Calculations on the Ni$_{12}$P$_{5}$ (100) surface (I4/m) (Ni termination above P) with r²SCAN yield a work function of 4.81 eV.
Calculations on the Y$_{2}$PdGa$_{2}$ (010) surface (C2/m) (8.6 Å film) with r2SCAN+SOC yield a work function of 3.58 eV.
With GGA-PBEsol, we obtain for the Ta$_{4}$O (100) surface (C2/m) a work function of 4.13 eV.
Calculations on the Ta$_{2}$WRe (331) surface (Fm$\bar{3}$m) with r²SCAN yield a work function of 4.44 eV.
With r²SCAN, we obtain for the CoNi$_{6}$Ga (201) surface (P4/mmm) a work function of 4.92 eV.
With r²SCAN, we obtain for the (110) surface of Fe2GeSi (P4/mmm) (7.9 Å film) a work function of 4.79 eV.
Calculations on the (100) surface of Mg3Al2 (P4132) with r²SCAN yield a work function of 3.86 eV.
Calculations on the Y$_{5}$Ru$_{4}$Ni (101) surface (P4/mmm) (13.2 Å film) with r2SCAN+rVV10 yield a work function of 3.30 eV.